Calculated properties

K3Ac3NpO8 in R-3m was studied in DFT-r2SCAN, where its magnetization M equals 0.20 μB per atom. Within DFT-r2SCAN, K2RhF6 (potassium hexafluororhodate(IV)) in No. 164 is found to have a magnetization M of 0.00 μB per atom. Within DFT-r2SCAN, N32RuSi15 in No. 148 is found to have a magnetization M of 0.00 μB per atom. Cu2PS5 in P1 was studied in r²SCAN+rVV10, where its magnetization M equals 0.00 μB per atom. Within r²SCAN+rVV10, ordered Hg0.25Cd0.75S in No. 215 is found to have a magnetization M of 0.00 μB per atom. Within DFT-r2SCAN, O2Sc2Sn in No. 139 is found to have a magnetization M of 0.00 μB per atom. Co3NiPt2 in No. 156 was studied in OFR2, where its magnetization M equals 1.11 μB per atom. CdNd2O2Se2 in No. 137 was studied in r²SCAN+rVV10 (remark: 4f moments left out), where its magnetization M equals 0.00 μB per atom. Within DFT-r2SCAN, MnP2Pd7 in No. 139 (remark: the magnetic order is undecided) is found to have a magnetization M of 0.47 μB per atom. BiO4Sc4Si2 in No. 139 was studied in DFT-r2SCAN, where its magnetization M equals 0.00 μB per atom. Within DFT-r2SCAN, Bi2Li4O5 in No. 2 is found to have a magnetization M of 0.00 μB per atom. Within r²SCAN+rVV10, As2Cd3Si2Te4 in No. 122 is found to have a magnetization M of 0.00 μB per atom.